DFT results

| Formula | Symmetry | Method | Result |
|---|---|---|---|
| MgAu14Sn | #38 | DFT (r2SCAN) | unit cell volume (Z = 2) 570.6 Å³; volume per atom 17.83 Å³ |
| Zr5TiZn6 | #65 | DFT (r2SCAN) | unit cell volume (24 atoms) 428.2 Å³; volume per atom 17.84 Å³ |